C$_{15}$H$_{11}$NO (P$\bar{1}$, triclinic)
functional: r²SCAN+rVV10
K$_{0}$: 13 GPa

MnB$_{2}$O$_{4}$ (C2/c, monoclinic)
functional: r²SCAN+U shifted to the HSE06 gap
threshold energy for direct absorption of 1 per micrometer: 6.04 eV
computed offset of the absorption onset above the band gap: 0.16 eV
threshold energy for direct absorption of 10 per micrometer: 7.26 eV
optical absorption coefficient for vertical transitions at a wavelength of 589 nm: 0.00 per μm
ideal solar cell efficiency for a 0.5 μm thick absorber with direct absorption only: 0.0 %

Heusler Ni$_{2}$ZrIn(110), Ni$_{2}$ZrIn-terminated, with Ni$_{2}$ZrIn beneath
functional: r2SCAN meta-GGA
Δz of surface Ni (positive away from the slab center): -0.18 angstrom
Δz of surface In (positive away from the slab center): 0.11 angstrom
Δz of surface Zr (positive away from the slab center): 0.02 angstrom

Cu$_{2}$CrS$_{4}$ (copper chromium sulfide) (I$\bar{4}$2m, tetragonal), at 4 gigapascals
functional: HSE06 hybrid DFT
computed direct gap E$_{g}$,dir: 1.373 eV

MgTi2O4 (P1)
functional: r²SCAN+U
VBM offset between the two spin channels: 0.48 eV
CBM offset between the two spin channels: 0.05 eV

IrGe(001) [Pnma]/bismuth oxybromide (001) [P4/nmm] stack
functional: r²SCAN+rVV10
minimum distance across the interface d$_{min}$: 3.11 angstrom

C-type Nd$_{2}$O$_{3}$
functional: r2SCAN meta-GGA
mean Bader atomic volume of neodymium: 17.8 Å3
mean Bader atomic volume of oxygen: 16.9 Å3

Al6PAsSb4 (P1), neutral Al-on-P antisite, 48-atom cell, from the pure elements
functional: N12
remark: doubtful
formation enthalpy: 3.33 eV